DFT (r2SCAN) gives low-temperature monoclinic BaBiO3 (space group P21/c) a highest polar longitudinal frequency of 526 cm-1.
r²SCAN+rVV10 shifted to the HSE06 gap gives EuYAgTe3 (space group Cmcm, orthorhombic) a refractive index at long wavelengths of 2.87, an electronic permittivity of 8.22, a refractive index at 589 nm of 3.00, a birefringence at long wavelengths of 0.084, a birefringence at 589 nm of 0.106 and an onset of direct absorption at 1 per μm of 1.42 eV.
GW (G0W0 from r²SCAN) predicts that Sr2Zn2Sb2O (space group P63/mmc, hexagonal) has a computed least direct gap of 1.85 eV, a quasiparticle weight at valence top of 0.78, a quasiparticle weight at conduction bottom of 0.79, a computed band gap with spin-orbit coupling of 1.14 eV and a computed least direct gap with spin-orbit coupling of 1.65 eV.
hybrid DFT (HSE06) predicts that a statistically disordered mixed crystal of Ga0.244In0.756Sb (space group F-43m, cubic) has a computed band gap with spin-orbit coupling of 0.18 eV and a computed gap bowing of 0.41 eV.
DFT (r2SCAN) gives Fe2MnSn (space group I4mm, tetragonal) a largest spin moment within a sphere of 3.73 μB.
r²SCAN with HSE06 band edges predicts that Li on Zn's site in Zn3InGaO6 (space group R3m) (site 3a at 0 0 0.12, in the growth that favours it most) has a formation energy with Fermi level at valence band top (charge +1) of 1.92 eV, a formation energy with Fermi level at valence band top (charge 0) of 1.97 eV and a formation energy with Fermi level at valence band top (charge -1) of 2.62 eV.
DFT (r2SCAN) gives Ca3Ni4Ga4 (space group I-43m, cubic) an energy of formation of -0.51 eV per atom.
r²SCAN+rVV10 gives Ca2GaSbSe5 (space group Cmc21, orthorhombic) (300 K) a lattice thermal conductivity (a) of 1.5 W/(m K), a lattice thermal conductivity (b) of 0.62 W/(m K) and a lattice thermal conductivity (c) of 0.76 W/(m K).
r²SCAN+rVV10 predicts that Ga8P4As3Sb (space group P3m1, trigonal) has an energy of formation of -0.40 eV per atom.
DFT (r2SCAN) predicts that Al2NP (space group P3m1, trigonal) (ε_biax = -0.5% in the (0001) plane) has a lowest optical phonon at the zone centre (negative if imaginary) of 87.58 cm⁻¹.
DFT (r2SCAN) gives AcMgPuO6 (space group P312, trigonal) a site moments (Pu) of 1.17 μB and a site moments (O) of -0.06 μB.
r²SCAN+rVV10 gives BiSb2GaTe6 (space group Cm, monoclinic) (remark: doubtful: the average over energy may be far from the value at the Fermi level itself, and can even change the other way) a density of states within about 0.4 eV of the Fermi level of 0.256 states/eV per atom.
hybrid DFT (HSE06) predicts that PdAu2F6 (space group P-1) has an electronic permittivity of 4.25, a refractive index of 2.06, a birefringence of 0.792, a reflectance below the gap of 0.120 and an electronic polarisability of 15.6 Å³ per formula unit.
r²SCAN+rVV10 predicts that ferroelectric orthorhombic ZrO2 (110)/cubic Bi4Si3O12 (110) has a work of separation of 1.46 J/m², a shortest distance across of 2.01 Å and an interface dipole of 0.179 eV.
r²SCAN+rVV10 shifted to the HSE06 gap predicts that La2YScSe6 (space group P21/c, monoclinic) has a refractive index at long wavelengths of 2.68, an electronic permittivity of 7.20, a refractive index at 589 nm of 2.94, a birefringence at long wavelengths of 0.069, a birefringence at 589 nm of 0.106 and an onset of direct absorption at 1 per μm of 2.69 eV.
HLE17 gives SrPtSi2Ge (space group I4mm, tetragonal) a density of states within about 0.4 eV of the Fermi level of 0.317 states/eV per atom.
r²SCAN+rVV10 gives AlGeSe (space group R-3m, rhombohedral) a bulk modulus of 38 GPa.
DFT (r2SCAN) gives As3N5 (space group C2/c, monoclinic) (at p = 15 GPa) a longest distance from As to its first shell of neighbours of 1.909 Å and a change in volume of -22.85 %.
HSE12 predicts that NaAlSiSe4 (space group I-4, tetragonal) has an elastic Debye temperature of 212.7 K.
DFT (r2SCAN) gives CuMnGaS4 (space group P4122, tetragonal) an energy above hull of 36 meV/atom, a cohesive energy of 3.82 eV/atom and a density of 4.34 g/cm³.
PET-OMat-S (machine-learned potential) predicts that a neutral Mn vacancy (next to 4 Fe and 4 Mn) in Mn2FeSi (space group I4/mmm) (32-atom cell, from the pure elements) has a defect formation energy of 1.80 eV.
hybrid DFT (HSE06) predicts that Ag2Ti(BF4)F7 (space group P-4, tetragonal) has a computed band gap of 2.63 eV.
DFT (r2SCAN) gives BaYPt2Ga2 (space group P-3m1, trigonal) a plasma frequency of 4.41 eV, a rms Fermi velocity of 5.62 ×10⁵ m/s, a resistivity times mean free path of 15.9 ×10⁻¹⁶ Ω m², a lowest plasma frequency of 2.19 eV, a highest plasma frequency of 5.18 eV and a resistivity times mean free path along best axis of 12.2 ×10⁻¹⁶ Ω m².
DFT (r2SCAN) gives CaLaAuGa (space group F-43m, cubic) an energy of formation of -0.71 eV per atom.
r²SCAN+U+rVV10 gives Na2Mn2(C2O4)3·2H2O (space group P21/c, monoclinic) a mean field temperature of 14 K, a Curie Weiss temperature of -14 K, a magnon bandwidth of 1.2 meV, a fastest magnon speed of 0.57 km/s and a slowest magnon speed of 0.09 km/s.
DFT-PBEsol gives Al4NP2As (space group Pmm2, orthorhombic) (-0.5% uniaxial strain parallel to [001]) a volume of 17.8 Å³ per atom.
DFT (r2SCAN) gives WO2(TeO3) (space group Cc) an elastic constant (C11) of 60.2 GPa, an elastic constant (C12) of 22.9 GPa, an elastic constant (C13) of 50.6 GPa, an elastic constant (C22) of 113 GPa, an elastic constant (C23) of 10.9 GPa and an elastic constant (C33) of 153 GPa.
r²SCAN shifted to the HSE06 gap predicts that Cd2ZnO3 (space group Imm2, orthorhombic) has a refractive index at long wavelengths of 2.27, an electronic permittivity of 5.18, a refractive index at 589 nm of 2.17, a birefringence at long wavelengths of 0.035, a birefringence at 589 nm of 0.033 and an onset of direct absorption at 1 per μm of 1.27 eV.
r²SCAN+U shifted to the HSE06 gap gives Sr2FeAs2O6 (space group C2/m, monoclinic) a refractive index at 589 nm (at 18° from c) of 1.98, a refractive index at 589 nm (along b) of 2.12 and a refractive index at 589 nm (at 38° from a) of 2.12.
hybrid DFT (HSE06) gives a (101)-oriented orthorhombic Sr2Si surface (space group Pnma, orthorhombic) (SrSi-terminated, with Sr beneath, from the bulk band edges) a surface ionization energy of 3.02 eV.
DFT (r2SCAN) predicts that YPdSb (space group P63mc, hexagonal) has a mean Bader charge (Y) of 1.72 e, a mean Bader charge (Pd) of -0.93 e and a mean Bader charge (Sb) of -0.79 e.
DFT (r2SCAN) gives rock salt NbC (300 K) a cubic forces at classical thermal displacements percent of harmonic of 12, a four phonon percent of heat carrying phonons scattering of 56 and a tunnelling percent of conductivity of 0.00.